With r2SCAN, we obtain for Sn₂IrNi (space group #164) a volume of the conventional unit cell of 73.24 Å³ and a number of formula units Z of 1.

With PET-OMAD-S (machine-learned potential), we obtain for Sn₂Si₃Ge₅ (space group #160) a volume of the conventional unit cell (hexagonal axes) of 719.6 Å³ and a number of atoms in the cell of 30.

With PBEsol, we obtain for Zr₃GeO₈ (space group #121) a volume of the unit cell of 260.7 Å³, a number of formula units Z of 2 and a volume per atom of 10.86 Å³.

Calculations on ReBa₃O₂N₃ (space group #12) with r2SCAN yield a cell volume V of 663.5 Å³ and a number of atoms in the cell of 36.

With r²SCAN+rVV10, we obtain for MoZrLi₂O₆ (space group #146) a unit-cell volume (hexagonal axes, Z = 3) of 317.7 Å³.

With HSE06, we obtain for Ag₆Si (space group #12) a volume of the unit cell (Z = 2) of 241.4 Å³ and a volume per atom of 17.24 Å³.

Calculations on CaV4O11 (space group C2/m) with r2SCAN yield a unit cell volume (32 atoms) of 453.4 Å³.

With SevenNet-l3i5 (machine-learned potential), we obtain for Al₆PN₅ (space group #8) a conventional cell volume of 284.5 Å³ and a number of formula units Z of 2.

With r²SCAN+D3(BJ), we obtain for H₈TiN₂F₆ (space group #164) a unit cell volume of 137.0 Å³ and a number of formula units Z of 1.

Calculations on Fe7Pd (space group Im-3m) with PET-OMat-S (machine-learned potential) yield a volume of the conventional unit cell of 196.6 Å³ and a number of formula units Z of 2.

Calculations on Ru₂Mg₇O₉ (space group #162) with r2SCAN yield a unit cell volume of 171.5 Å³ and a number of formula units Z of 1.

Calculations on K2PbBr4 (space group C2/m) with r2SCAN yield a cell volume of 505.6 Å³ and a number of atoms in the cell of 14.

With PBEsol, we obtain for TiTa2Nb5 (space group I4/mmm) a volume of the unit cell (Z = 2) of 278.2 Å³.

Calculations on CoCa₂O₃ (space group #164) with r2SCAN yield a volume of the unit cell (Z = 1) of 72.15 Å³ and a volume per atom of 12.03 Å³.

Calculations on ScVO4 (space group Cmcm) with LDA yield a cell volume (Z = 4) of 299.1 Å³ and a volume per atom of 12.46 Å³.

With PET-OMat-S (machine-learned potential), we obtain for PdRuSi₂ (space group #4) a conventional cell volume of 107.9 Å³ and a number of formula units Z of 2.

With r²SCAN+rVV10, we obtain for Pb₅S₄Br₂ (space group #12) a volume of the conventional unit cell (22 atoms) of 647.5 Å³.

With r²SCAN+rVV10, we obtain for Y₂Se₃ (space group #70) a unit cell volume of 2286 Å³ and a number of formula units Z of 16.

With PBEsol, we obtain for PdNiSr₂Se₄ (space group #12) a cell volume of 389.8 Å³, a number of atoms in the cell of 16 and a volume per atom of 24.36 Å³.

With SevenNet-l3i5 (machine-learned potential), we obtain for Au₂Li (space group #164) a cell volume V (Z = 1) of 50.21 Å³.

Calculations on CoKF₆ (space group #166) with r²SCAN+U yield a cell volume (hexagonal axes) of 329.3 Å³, a number of atoms in the cell of 24 and a volume per atom of 13.72 Å³.

With PBE+D3(BJ), we obtain for AlB₂N₃ (space group #187) (remark: doubtful) a volume of the conventional unit cell (12 atoms) of 126.5 Å³.

With r2SCAN, we obtain for Sr₂SiO₄ (space group #15) a unit cell volume of 821.5 Å³ and a number of atoms in the cell of 56.

With r2SCAN, we obtain for WLaSbO₆ (space group #33) a volume of the unit cell of 555.8 Å³ and a number of formula units Z of 4.